Calculated properties

r2SCAN gives the potassium thallium zinc fluoride KTlZnF4 (I4mm, No. 107) a valence-band hole effective mass within the ab plane of 1.1 m_0.
r2SCAN predicts that URa2Na2O2S4 (P-1, No. 2) has a number of electrons in occupied 6d states per U atom of 2.4, a centre of gravity of the occupied U 6d states with respect to the top of the valence band of -4.14 eV, a number of electrons in occupied 5f states per U atom of 2.7, a centre of gravity of the occupied U 5f states with respect to the top of the valence band of -1.99 eV, a number of electrons in occupied 2p states per O atom of 4.6 and a centre of gravity of the occupied O 2p states with respect to the top of the valence band of -3.69 eV.
r2SCAN+rVV10 predicts that the rubidium protactinium tin sulfide Rb3PaSn2S6 (C2/m, No. 12) has a C11 of 78.5 GPa, a C12 of 31.5 GPa, a C13 of 25.5 GPa, a C22 of 76.4 GPa, a C23 of 25.3 GPa and a C33 of 61.6 GPa.
r2SCAN+rVV10 predicts that the rubidium thallium chloride Rb5TlCl6 (C2/m, No. 12) has a heat capacity per unit mass at constant volume and 298 K of 0.347 J/g·K.